According to WC, trigonal Mn2NiPt9 in P-3m1 (+0.8% (0001) biaxial strain) has a magnetic moment of 0.78 μB per atom. According to r2SCAN+rVV10, the (100) olivine-type Ca2SiSe4 surface (Ca termination above 2 Se) has a filled surface states above valence top of 0.81 eV and a tensile surface stress averaged over directions of -1.0 N/m. According to PET-OMat-S (machine-learned potential), LaAuZnAs2 in P3m1 (remark: without LO-TO splitting) has a highest zone-center phonon of 184 cm⁻¹. At the r2SCAN+rVV10 level, monoclinic Y6BiSb3Te2 in C2/m shows an elastic constant (C11) of 151 GPa, an elastic constant (C12) of 20.0 GPa, an elastic constant (C13) of 24.5 GPa, an elastic constant (C22) of 117 GPa, an elastic constant (C23) of 60.8 GPa and an elastic constant (C33) of 111 GPa. According to DFT (PBEsol), a V(Sr)^{×} center in tetragonal Sr2PtAuN in P4/mmm (cell size N_atoms = 30) has a density of states within about 0.4 eV of the Fermi level of 0.407 states/eV per atom. According to DFT-LDA, MoAl in P4/mmm has a density of states within about 0.2 eV of the Fermi level of 0.678 states/eV per atom and a mean Fermi velocity of 6.747 10⁵ m/s. At the r2SCAN+rVV10 level, orthorhombic Rb2AgNbSe4 in Fddd (remark: without LO-TO splitting) shows a highest zone-center phonon of 322 cm⁻¹. At the r2SCAN meta-GGA level, orthorhombic Mn2GeS4 in Pnma (at a temperature of 300 K) shows a lattice thermal conductivity within one 100 nm grain (a) of 1.2 W/(m K), a lattice thermal conductivity within one 100 nm grain (b) of 1.7 W/(m K) and a lattice thermal conductivity within one 100 nm grain (c) of 2.1 W/(m K). At the vdW-DF-C09 level, tetragonal Ti2VPtN in P4/mmm (-1% (110) biaxial strain) shows a volume of 12.7 Å³ per atom. At the r2SCAN meta-GGA level, ε-FeSi-type NiSi shows a colour CIELAB (L*) of 79, a colour CIELAB (a*) of 1, a colour CIELAB (b*) of 3 and a colour CIELAB (C*) of 3. At the r2SCAN with HSE06 band edges level, a N(O) center in rhombohedral SrAl2Sb2O7 in R32 (frac. coords [-0.0, 0.61, 0.07], Wyckoff symbol 18f) shows a unpaired electrons (charge +1) of 0.00, a unpaired electrons (charge 0) of 1 and a unpaired electrons (charge -1) of 0.00. According to r2SCAN meta-GGA, the (100) orthorhombic HfVSi2 surface in Pbam has a work function of 3.94 eV. According to SG4, tetragonal YPd3Ga4 in P4/mmm has a density of states within about 0.4 eV of the Fermi level of 0.478 states/eV per atom. According to TM, a Fe(Sb) center (site 2 of 4) in rhombohedral Sb4Te3 in R-3m (on 1 of 32 sublattice sites) (remark: doubtful: the moment doesn't fit the electron count, so bands are partly filled on this k-mesh) has a net spin moment of the cell of 3.89 μB and a largest spin moment on one atom of 3.180 μB. According to r2SCAN+U, rhombohedral Ca3NpO6 in R-3 has a nearest neighbours (Np–O) of 2.07 Å and a nearest neighbours (Ca–O) of 2.30 Å. At the r2SCAN meta-GGA level, La2Rh5Zn12 in R-3m shows a plasma frequency of 2.72 eV, a rms Fermi velocity of 3.22 ×10⁵ m/s, a resistivity times mean free path of 22.9 ×10⁻¹⁶ Ω m², a lowest plasma frequency of 2.69 eV, a highest plasma frequency of 2.80 eV and a resistivity times mean free path along best axis of 20.7 ×10⁻¹⁶ Ω m².